Computed values

r2SCAN+rVV10 run on Ba2CaPo3 [P-3m1, trigonal] finished: unsigned quadrupole coupling constant (QCC) of Ca = 0.440 MHz, highest Ca NQR frequency = 0.094 MHz
r2SCAN+rVV10 with HSE06 band edges run on Ca-terminated orthorhombic perovskite-type CaTiO3(010)/NiAl(110) interface finished: electron Schottky barrier = 0.440 eV